DFT results

r2SCAN meta-GGA run on Ba2Zr2O5 (Imma) finished: zz component of the Ba electric-field-gradient tensor in its principal axis system = -3.72 ×10²¹ V/m², asymmetry parameter of the electric field gradient at Ba = 0.59, Ba quadrupolar coupling constant C_Q (absolute value) = 21.2 MHz, highest Ba NQR frequency = 11.2 MHz
r2SCAN meta-GGA run on LaCeY2N4 (P2/m) finished: zz component of the La electric-field-gradient tensor in its principal axis system = -4.16 ×10²¹ V/m², asymmetry parameter of the electric field gradient at La = 0.71, La quadrupolar coupling constant C_Q (absolute value) = 20.7 MHz, highest La NQR frequency = 4.20 MHz